Simulation summary

formula	symmetry	method	remark	result
KYbSiS4	P2_1	revTPSS	in its own antiferromagnetic order	magnetic moment 0.00 μB per formula unit
Ba2La2Cu2ZnSiO10	Fmm2	r²SCAN	-	total magnetic moment 0.00 μB/formula unit
CsMn2F6	Fd-3m	r2SCAN+U	-	total magnetic moment per formula unit 9.0 μB
tetragonal AgInSe2	-	r2SCAN+rVV10	-	total magnetic moment per formula unit 0.00 μB
YSc4Zr	Amm2	r²SCAN	the magnetic order is undecided	total spin moment 0.00 μB/formula unit
Sn6SiO8	F-43m	r2SCAN+rVV10	-	total spin moment 0.00 μB/formula unit
Bi2SiO5	Cmc21	HSE	-	magnetic moment 0.00 μB/formula unit
LaCeOs2P2O2	P4mm	r²SCAN	-	total magnetic moment 0.00 μB/formula unit
Ti5ZnSb2	I4/mcm	r2SCAN+rVV10	-	net magnetic moment 0.00 μB per formula unit
Gd2NiSi2	C2/m	r²SCAN	the magnetic order is undecided	magnetic moment 15.0 μB per formula unit
La2MnFeO6	Fm-3m	GGA-PBEsol	another spin order may be lower	magnetic moment per formula unit 7.00 μB
InSCl	Pmmn	r2SCAN+rVV10	-	total magnetic moment per formula unit 0.00 μB
TiReS4	P-3m1	r2SCAN+D3(BJ)	-	net magnetic moment 0.49 μB/formula unit
Sr3Al	Pnma	r²SCAN	-	magnetic moment per formula unit 0.97 μB
La2Ni2Rh	Immm	r²SCAN	-	net moment 0.00 μB/formula unit
TlInO2Cl2	P2_1/m	r2SCAN+rVV10	-	total magnetic moment 0.00 μB per formula unit
BaAg2Al2	I4/mmm	GGA-PBE	-	net magnetic moment 0.00 μB per formula unit
Pb2O(IO3)2	Pc	r2SCAN+rVV10	-	net moment per formula unit 0.00 μB
Mg3Mn6Ge5	P63/m	GGA-PBE	another spin order may be lower	total magnetic moment 18.10 μB per formula unit
Cs2CrF6	Fm-3m	r2SCAN+U	the magnetic order is undecided	magnetic moment 2.00 μB/formula unit
AlAsO4	I-4	HSE	-	magnetic moment 0.00 μB per formula unit
Ba5Mn5O14	P-3m1	r²SCAN	another spin order may be lower	net magnetisation 17.02 μB per formula unit
YCo4Ga	Cmmm	r²SCAN	-	net moment per formula unit 0.00 μB
CuFeF6	R-3	r²SCAN	-	net magnetic moment 7.00 μB per formula unit
InCrTe4	C2/m	r2SCAN+rVV10	-	net magnetic moment 0.00 μB per formula unit
Zr3N	P6_322	r²SCAN	-	total magnetic moment per formula unit 0.00 μB
Mg4Rh4Pd3P6	Pm-3n	r²SCAN	-	net moment 0.00 μB/formula unit
CaSnCl4	C2/m	HSE06+D3	-	M_tot per f.u. 0.00 Bohr magnetons
Zr9Ni9Al2Si7	P-6m2	r²SCAN	the magnetic order is undecided	total spin moment 0.00 μB per formula unit
RbAsO2	Pbcm	GGA-PBE	-	net magnetic moment 0.00 μB per formula unit
Co2SiO4	Fd-3m	r2SCAN+U	-	net magnetisation 6.00 μB per formula unit
CsMnN2	Cmce	r²SCAN	-	magnetic moment per formula unit 0.00 μB